DFT results

* LaNbSi$_{3}$ in P6$_{3}$/mmc: GGA-PBEsol G 82 GPa, elastic modulus 201 GPa
* Ru2P in Pnma: r²SCAN G 73.3 GPa, elastic modulus 201 GPa, negative ratio of transverse to axial strain 0.37, density ρ 9.82 g/cm^3, incompressibility K 252 GPa, Ranganathan–Ostoja-Starzewski anisotropy index 2.5; vs experiment: density 9.855 g/cm³ (x-ray)